Simulation summary

Crystal; Symmetry; Case; Functional; Remark; Result; experiment
CuIn4AlTe8; P-42m; -; HSE; -; lowest optical phonon at the zone centre (negative if imaginary) 37.63 cm⁻¹; -
ilmenite-type ZnTiO₃; R3̄; -; r²SCAN; -; "lowest optical phonon at the zone centre (negative if imaginary) 138.0 cm⁻¹; mean electronic relative permittivity 5.316; long-wavelength refractive index (mean over directions) 2.306; birefringence (extraordinary less ordinary index) -0.226"; -
KTlAgTaSe₄; I222; constrained to the KTlInTaSe₄ lattice; GGA-PBEsol; -; lowest optical phonon at the zone centre (negative if imaginary) -60.87 cm⁻¹; -
WO₃; P2₁/c; -; GGA-PBEsol; -; lowest optical phonon at the zone centre (negative if imaginary) 15.15 cm⁻¹; -
YGe₃; Cmcm; +1% uniaxial strain parallel to [010]; GGA-PBEsol; -; lowest optical phonon at the zone centre (negative if imaginary) 60.49 cm⁻¹; -
In₄AlNSb₄; R3m; -; GGA-PBEsol; -; lowest optical phonon at the zone centre (negative if imaginary) 22.70 cm⁻¹; -
In₂CO; R3̄m; -; r²SCAN; -; lowest optical phonon at the zone centre (negative if imaginary) 49.64 cm⁻¹; -
MgHgSe2; P-4m2; +1.2% biaxial strain in the (001) plane; HSE; -; lowest optical phonon at the zone centre (negative if imaginary) 44.96 cm⁻¹; -
GeAsSe; Pnna; +1.5% uniaxial strain parallel to [010]; r2SCAN+D3(BJ); -; lowest optical phonon at the zone centre (negative if imaginary) 23.63 cm⁻¹; -
MgCd2WO6; R3; +3% shear strain between [0001] and [11-20]; r²SCAN; -; "lowest optical phonon at the zone centre (negative if imaginary) 42.74 cm⁻¹; mean electronic relative permittivity 4.904; long-wavelength refractive index (mean over directions) 2.214"; -
SnZrI₆; R3̄; -; PET-OMAD-S (machine-learned potential); -; lowest optical phonon at the zone centre (negative if imaginary) 31.28 cm⁻¹; -
Ac₄N₂S₃; C2/m; -; HSE; -; lowest optical phonon at the zone centre (negative if imaginary) 62.46 cm⁻¹; -
MgVAsO2F8; Cm; -; HSE06+D3(BJ); -; lowest optical phonon at the zone centre (negative if imaginary) 45.46 cm⁻¹; -
wurtzite ZnS; P6₃mc; +1.5% [0001]/[11̄00] shear strain; r²SCAN; -; "lowest optical phonon at the zone centre (negative if imaginary) 71.90 cm⁻¹; mean electronic relative permittivity 5.382; long-wavelength refractive index (mean over directions) 2.320"; "unstrained ZnS (phase not stated): electronic permittivity 5.07 (300 K); unstrained ZnS (β, F-43m): refractive index 2.3 (300 K)"
V₂In; I4/mmm; biaxial ε∥ = -1%, (001) plane; GGA-PBEsol; -; lowest optical phonon at the zone centre (negative if imaginary) 164.6 cm⁻¹; -
Zr2PtS3Se3; P3m1; -; SevenNet-l3i5+D3(BJ) (machine-learned potential); -; lowest optical phonon at the zone centre (negative if imaginary) 29.15 cm⁻¹; -
GePb₂Te₃; P3̄m1; -; PET-OMat-S (machine-learned potential); -; lowest optical phonon at the zone centre (negative if imaginary) -48.08 cm⁻¹; -
Th₃As₄; R3̄m; -; PET-OMat-S (machine-learned potential); -; lowest optical phonon at the zone centre (negative if imaginary) 53.69 cm⁻¹; -
VIrSb; F4̄3m; external pressure of 2.5 GPa; GGA-PBEsol; -; lowest optical phonon at the zone centre (negative if imaginary) 204.6 cm⁻¹; -
In4PN2Sb; P-4m2; -; HSE12; -; lowest optical phonon at the zone centre (negative if imaginary) 38.19 cm⁻¹; -
SrCu; Cmcm; -; GGA-PBEsol; -; "lowest optical phonon at the zone centre (negative if imaginary) 97.98 cm⁻¹; electron-phonon coupling constant λ 0.203; electrons' mean free path at 300 K 13.46 nm"; -
CdPtSn₂O₆; Cmmm; -0.75% uniaxial strain parallel to [001]; MACE-MPA-0 (machine-learned potential); -; lowest optical phonon at the zone centre (negative if imaginary) 54.04 cm⁻¹; -
TaZrCrMo3; R3m; -; GGA-PBEsol; -; lowest optical phonon at the zone centre (negative if imaginary) 128.3 cm⁻¹; -
BaSrMgB₂S₆; Cm; +2% equibiaxial strain in (100), other strain components zero; GGA-PBEsol; -; "lowest optical phonon at the zone centre (negative if imaginary) -63.03 cm⁻¹; mean electronic relative permittivity 5.229; long-wavelength refractive index (mean over directions) 2.287"; -
Zn₂HfO₄; C2/m; biaxial ε∥ = +1%, (010) plane; GGA-PBEsol; -; lowest optical phonon at the zone centre (negative if imaginary) 82.25 cm⁻¹; -
ordered Mg₀.₇₅Zn₀.₂₅O; Cmmm; -; GGA-PBEsol; -; "lowest optical phonon at the zone centre (negative if imaginary) 156.4 cm⁻¹; mean lattice thermal conductivity at 300 K 18.18 W/(m K); mean lattice thermal conductivity at 300 K with a single isotope of each element 18.88 W/(m K)"; -
TiOsIrAl; F4̄3m; -; PET-OMAD-S (machine-learned potential); -; lowest optical phonon at the zone centre (negative if imaginary) 180.3 cm⁻¹; -
BaSrCrTaO₆; F4̄3m; external pressure of 2 GPa; GGA-PBEsol; not the ground state; lowest optical phonon at the zone centre (negative if imaginary) 72.82 cm⁻¹; -
Cd₃HgZn₃S₇; R3m; -; GGA-PBEsol; -; lowest optical phonon at the zone centre (negative if imaginary) 20.39 cm⁻¹; -
ordered CaCuAs₀.₅Sb₀.₅; P6̄m2; biaxial ε∥ = -1.2%, (101̄0) plane; r²SCAN; -; lowest optical phonon at the zone centre (negative if imaginary) 61.57 cm⁻¹; -
Sc₃CoIn₂; P4/mmm; -; BEEF-vdW; -; lowest optical phonon at the zone centre (negative if imaginary) 72.00 cm⁻¹; -
In₄NP₃; R3m; -; PET-OMAD-S (machine-learned potential); -; lowest optical phonon at the zone centre (negative if imaginary) 41.02 cm⁻¹; -